BaCa5O6 (C2/m, No. 12) | HSE | unit cell volume (Z = 2): 361.2 Å³
α-Ti (P6_3/mmc, No. 194) | vdW-DF2 | unit cell volume (2 atoms): 36.15 Å³ | volume per atom: 18.07 Å³
Lu6In2N (Fm-3m, No. 225) | r²SCAN | unit cell volume: 837.6 Å³ | number of atoms in the cell: 36
GeScGaTe4 (I-4m2) | GGA-PBE | unit cell volume: 407.9 Å³ | number of formula units Z: 2 | volume per atom: 29.14 Å³